Simulation summary

tetragonal Ba3CoN2O (space group P4/mmm)
functional: r2SCAN
unit cell volume: 152.4 Å³
number of formula units Z: 1
volume per atom: 21.78 Å³

KTlBiH (space group P3m1)
functional: PET-OMat-S (machine-learned potential)
unit cell volume (Z = 1): 128.7 Å³
volume per atom: 32.18 Å³

triclinic HfTeSe2S2 (space group P-1)
functional: PET-MAD-S 1.6+D3(BJ) (machine-learned potential)
unit cell volume: 301.1 Å³
number of formula units Z: 2

alpha-BeO
functional: SCAN
unit cell volume: 27.29 Å³
number of atoms in the cell: 4
volume per atom: 6.822 Å³